Calculated properties

According to PBEsol, MgCd2Se2Te in Cm has a conventional cell volume of 352.9 Å³ and a number of atoms in the cell of 12.
According to r2SCAN+rVV10, tetragonal AgCuHgSiS₄ in No. 82 has a volume of the unit cell of 326.4 Å³, a number of formula units Z of 2 and a volume per atom of 20.40 Å³.
At the PET-OMAD-S (machine-learned potential) level, NaCu2CaYS4 in P-42m shows a cell volume (9 atoms) of 205.9 Å³ and a volume per atom of 22.88 Å³.
At the PBEsol level, SnSiO4 in P2 shows a unit cell volume (18 atoms) of 251.1 Å³ and a volume per atom of 13.95 Å³.